Calculated properties

When P-4m2 InGaP2(001) [zincblende (100)] on P63mc ZnS(10-10) [4H polytype] is calculated with r2SCAN+rVV10 with HSE06 band edges, the band offset VBM(film) − VBM(substrate) is 0.99 eV and the band offset CBM(film) − CBM(substrate) is -0.67 eV.
When MgAl2Se4(0001) (R-3m) on Cu2O(111) (Pn-3m) is calculated with r2SCAN+rVV10 with HSE06 band edges, the band offset VBM(film) − VBM(substrate) is -0.497 eV and the band offset CBM(film) − CBM(substrate) is -0.491 eV.
We ran r2SCAN+rVV10 with HSE06 band edges on R3m MoS2(0001) on P63/mmc K3Bi(0001) and found that its band offset VBM(film) − VBM(substrate) is -0.95 eV.
We ran r2SCAN+rVV10 with HSE06 band edges on HfSe3(001) (P2_1/m) on CaHCl(001) (P4/nmm) and found that its band offset VBM(film) − VBM(substrate) is 1.51 eV and its band offset CBM(film) − CBM(substrate) is -2.59 eV.
When CuAlS2(103) (I-42d) on Si2N2O(110) (Cmc2_1) is calculated with r2SCAN+rVV10 with HSE06 band edges, the band offset VBM(film) − VBM(substrate) is 1.67 eV and the band offset CBM(film) − CBM(substrate) is -1.84 eV.
We ran r2SCAN+rVV10 with HSE06 band edges on BaF2(111) (Fm-3m) on SnSb2Te4(0001) (R-3m) and found that its band offset VBM(film) − VBM(substrate) is -4.22 eV and its band offset CBM(film) − CBM(substrate) is 4.39 eV.
When Sr3SiO5(101) (P4/ncc) on BaH2(001) (Pnma) is calculated with r2SCAN+rVV10 with HSE06 band edges, the band offset VBM(film) − VBM(substrate) is -0.45 eV and the band offset CBM(film) − CBM(substrate) is 1.28 eV.
When P4/nmm Ba2OTe(001) on I41/a ZrGeO4(001) is calculated with r2SCAN+rVV10 with HSE06 band edges, the band offset VBM(film) − VBM(substrate) is 3.51 eV and the band offset CBM(film) − CBM(substrate) is 0.103 eV.